Computed values

When cubic PdSe2 is calculated with r2SCAN meta-GGA, the net magnetic moment is 0.00 μB per formula unit.
We ran r2SCAN meta-GGA on Mn3CoNi2 in P-3m1 and found that its net magnetic moment is 14.00 μB per formula unit.
We ran r²SCAN+rVV10 on Cs5AgI4 in P4/m and found that its net magnetic moment is 0.00 μB per formula unit.
When Ba16HgPt7O24 in Amm2 is calculated with HSE06 hybrid DFT, the net magnetic moment is 0.00 μB per formula unit.
We ran r2SCAN meta-GGA on Y6CrGe in Pmc21 and found that its net magnetic moment is 2.6 μB per formula unit.
We ran r²SCAN+rVV10 on CsScS2 in R-3m and found that its net magnetic moment is 0.00 μB per formula unit.
When Li4Mn3In3O12 in F222 is calculated with PBE+U (remark: another spin order may be lower), the net magnetic moment is 10.01 μB per formula unit.
When LuCu2O4 in I41/a is calculated with r2SCAN meta-GGA, the net magnetic moment is 0.00 μB per formula unit.
We ran r2SCAN meta-GGA on MoMn in P4/mmm and found that its net magnetic moment is 0.00 μB per formula unit.
We ran r²SCAN+rVV10 on Cs2PuO2Br4 in P21/c and found that its net magnetic moment is 2.00 μB per formula unit.
When MnAl2 in P4/mmm is calculated with HSE06 hybrid DFT (remark: other calculations of this phase find no net moment), the net magnetic moment is 2.59 μB per formula unit.
We ran r²SCAN+U on Li3Ti2O5 in C2/m and found that its net magnetic moment is 0.00 μB per formula unit.
We ran SCAN on Ti5Si3 in P63/mcm and found that its net magnetic moment is 0.00 μB per formula unit.
We ran GGA-PBEsol on V7Mn in Im-3m and found that its net magnetic moment is 0.00 μB per formula unit.
When VNi5P in P4/mmm is calculated with r2SCAN meta-GGA (remark: another spin order may be lower), the net magnetic moment is 1.71 μB per formula unit.
We ran GGA-PBEsol on Co4Ag5Sn3 in P3m1 (remark: another spin order may be lower) and found that its net magnetic moment is 4.24 μB per formula unit.
When Fe4Co2SiGe in P-4m2 is calculated with GGA-PBEsol, the net magnetic moment is 9.83 μB per formula unit.
We ran GGA-PBE on Ba2MgZn3Bi4 in P-4m2 and found that its net magnetic moment is 0.00 μB per formula unit.
We ran AM05 on Mn2GaGe in I4mm (remark: doubtful: the result may owe much to the strain of another method's geometry) and found that its net magnetic moment is 5.53 μB per formula unit.
We ran GGA-PBE on RuNiPd in Fmm2 (remark: another spin order may be lower) and found that its net magnetic moment is 0.85 μB per formula unit.
We ran r²SCAN+rVV10 on Au2TaTe4 in I-42m and found that its net magnetic moment is 0.00 μB per formula unit.
When La16Cu15ZnSb32 in I-42m is calculated with r2SCAN meta-GGA, the net magnetic moment is 0.00 μB per formula unit.
We ran r2SCAN meta-GGA on Zr2WSi2 in P4/mbm and found that its net magnetic moment is 0.00 μB per formula unit.
When LuAl3C3 in R3m is calculated with r2SCAN meta-GGA, the net magnetic moment is 0.00 μB per formula unit.